Calculated properties

Calculations on rhombohedral Ra2Mg(BO3)2 (R-3m) with r2SCAN yield a splitting of the top two valence bands of 0.19 eV.

Calculations on a Cr_{Sc} center in zircon-type ScVO4 (I4_1/amd) (in the growth regime where the defect forms most readily) with r²SCAN with HSE06 band edges yield a formation energy with the Fermi level at midgap of 1.19 eV.

With r2SCAN, we obtain for Hf4ZnC2N (R-3m) a cell volume per atom of 13.9 Å3/atom.

Calculations on ZrNiRuGa (F-43m) with r2SCAN yield a ρ of 8.99 g/cm3.

Calculations on Ti3Mn2Al3 (Immm) with r2SCAN yield a Mn-site Vzz of -1.17 ×10²¹ V/m², an asymmetry parameter of the electric field gradient at Mn of 0.42, an absolute value of the nuclear quadrupole coupling constant of manganese of 9.30 MHz and a highest-frequency Mn NQR line of 2.70 MHz.

With r²SCAN+D3(BJ)-ATM, we obtain for LuAl3O6 (R3) a Γ-point frequency of the computational cell's topmost phonon branch of 758.8 cm-1.

Calculations on L12 CrPd3 (Pm-3m) with PBEsol+SOC yield a net magnetization of 0.00 μ_B/atom.

Calculations on rhombohedral K3PtIn3O8 (R-3m) with r2SCAN yield a K-site Vzz of -5.00 ×10²¹ V/m², an asymmetry parameter of the electric field gradient at K of 0.19, an absolute value of the nuclear quadrupole coupling constant of potassium of 7.29 MHz, a highest-frequency K NQR line of 3.67 MHz, an In-site Vzz of 10.0 ×10²¹ V/m² and an asymmetry parameter of the electric field gradient at In of 0.12.